Computed values

cubic SrS (100)/tetragonal SnO₂ (110), fit 2 by r²SCAN+rVV10 with HSE06 band edges => valence band step from SnO₂ to SrS 1.96 eV, conduction band step from SnO₂ to SrS 2.52 eV